formula  theory  largest equal-time local moment ⟨m_z²⟩^(1/2) from dynamical mean-field theory (DMFT) [μ_B]  paramagnetic bandgap E$_{g}$ calculated with DMFT [eV]
orthorhombic CaMoO$_{3}$  r2SCAN+DMFT at 600 K, paramagnetic  1.93  0.0